{"formula": "cubic perovskite BaMoO3", "sg": "Pm-3m", "xc": "r2SCAN", "unit cell volume (5 atoms) [Å³]": 66.04, "volume per atom [Å³]": 13.21}
{"formula": "In2NP", "sg": "R3m, no. 160", "xc": "LDA", "unit cell volume (hexagonal axes) [Å³]": 473.6, "number of formula units Z": 6}
{"formula": "In2GaAlN4", "sg": "Pm, no. 6", "xc": "PET-OMat-S (machine-learned potential)", "unit cell volume [Å³]": 108.6, "number of atoms in the cell": 8}
{"formula": "Sc3SBr4Cl3", "sg": "P3m1, no. 156", "xc": "r2SCAN+rVV10", "unit cell volume [Å³]": 295.7, "number of atoms in the cell": 11}
{"formula": "Sc5Si3", "sg": "P6_3/mcm, no. 193", "xc": "rev-vdW-DF2", "unit cell volume [Å³]": 309.4, "number of formula units Z": 2}
{"formula": "Mn2Fe4HgGe", "sg": "R-3m", "xc": "SevenNet-l3i5 (machine-learned potential)", "remark": "not the ground state; doubtful: it relaxed to a cell whose proportions differ from the given one's by over 8%", "unit cell volume (hexagonal axes) [Å³]": 312.9, "number of formula units Z": 3}
{"formula": "BaIrNiCu", "sg": "R3m, no. 160", "xc": "HSE06", "unit cell volume (hexagonal axes) [Å³]": 250.7, "number of atoms in the cell": 12}
{"formula": "PdAg4Sn", "sg": "C2/m, no. 12", "xc": "HSE06", "unit cell volume (Z = 2) [Å³]": 214.6, "volume per atom [Å³]": 17.88}
{"formula": "Sn2SiGe3", "sg": "P3m1, no. 156", "xc": "r2SCAN+rVV10", "unit cell volume [Å³]": 155.8, "number of atoms in the cell": 6}
{"formula": "CaRhSi", "sg": "P4/nmm", "xc": "r2SCAN", "unit cell volume (6 atoms) [Å³]": 117.3}
{"formula": "UW2Si2C", "sg": "P4/mmm", "xc": "r2SCAN", "unit cell volume (Z = 1) [Å³]": 93.06}
{"formula": "K2NaPrAs2", "sg": "P-4m2, no. 115", "xc": "r2SCAN", "unit cell volume [Å³]": 194.2, "number of atoms in the cell": 6}
{"formula": "MoGaN2", "sg": "P3m1, no. 156", "xc": "OFR2", "unit cell volume [Å³]": 46.26, "number of formula units Z": 1, "volume per atom [Å³]": 11.57}
{"formula": "Hf3Co2V2Si5", "sg": "Pmm2, no. 25", "xc": "PBEsol", "unit cell volume (12 atoms) [Å³]": 192.2, "volume per atom [Å³]": 16.02}
{"formula": "Cd2Hg3SSeTe3", "sg": "Cm, no. 8", "xc": "PBEsol", "unit cell volume [Å³]": 621.6, "number of formula units Z": 2}
{"formula": "RbNCO", "sg": "R3m", "xc": "PBEsol", "unit cell volume (hexagonal axes, Z = 3) [Å³]": 272.1}
{"formula": "Ta4Ru2NiAl9", "sg": "P4mm, no. 99", "xc": "SevenNet-l3i5 (machine-learned potential)", "unit cell volume [Å³]": 245.0, "number of formula units Z": 1}
{"formula": "NiPtZn2", "sg": "P4/mmm", "xc": "r2SCAN", "unit cell volume [Å³]": 51.92, "number of atoms in the cell": 4}
{"formula": "NiCo3Si4", "sg": "R3", "xc": "PET-OMAD-S (machine-learned potential)", "unit cell volume (hexagonal axes) [Å³]": 255.6, "number of atoms in the cell": 24, "volume per atom [Å³]": 10.65}
{"formula": "ordered Hg0.25Mg0.75O", "sg": "P-4m2, no. 115", "xc": "PBEsol", "unit cell volume (8 atoms) [Å³]": 105.2, "volume per atom [Å³]": 13.15}
{"formula": "2H-PbI2", "sg": "P-3m1", "xc": "LDA", "unit cell volume (3 atoms) [Å³]": 117.3}
{"formula": "AgCo", "sg": "R-3m, no. 166", "xc": "MACE-MPA-0 (machine-learned potential)", "unit cell volume (hexagonal axes, Z = 3) [Å³]": 87.85}
{"formula": "ordered GaP0.8As0.2", "sg": "Cm, no. 8", "xc": "PBE", "unit cell volume (20 atoms) [Å³]": 428.5}
{"formula": "Mg2Mn2S3Se", "sg": "R-3m, no. 166", "xc": "PBEsol", "remark": "not the ground state", "unit cell volume (hexagonal axes) [Å³]": 417.0, "number of formula units Z": 3}